Calculated properties

* cubic Cs₂HfCl₆ (Fm-3m): r2SCAN cell volume V (36 atoms) 1154 Å³
* hieratite (K₂SiF₆): r2SCAN cell volume V (Z = 4) 511.0 Å³
* LiLaHf2N4 (Cmcm): r2SCAN cell volume V 393.9 Å³, number of formula units Z 4
* tetragonal KTaN₂ (I-42d): LAK cell volume V 298.9 Å³, number of formula units Z 4
* monoclinic Ge₂Bi₂Te₅ (Cm): PET-OMat-S (machine-learned potential) cell volume V 615.3 Å³, number of formula units Z 2, volume per atom 34.18 Å³
* Cu2ZnSnS4 (P-42m): PET-OMAD-S (machine-learned potential) cell volume V (8 atoms) 155.1 Å³, volume per atom 19.39 Å³
* Ni2AlGe (Fm-3m): r2SCAN cell volume V (Z = 4) 190.1 Å³, volume per atom 11.88 Å³
* orthorhombic La₄Sc₄Ge₄CN (Cmmm): r2SCAN cell volume V (28 atoms) 634.0 Å³
* CaCu2Zn2 (I4/mmm): r2SCAN cell volume V 172.5 Å³, number of formula units Z 2
* trigonal InGeO₃ (P-31m): PBE0-1/3 cell volume V (10 atoms) 144.1 Å³
* CrB-type ThPt: PBEsol cell volume V (8 atoms) 191.1 Å³, volume per atom 23.89 Å³
* GaP: PBE cell volume V (8 atoms) 167.1 Å³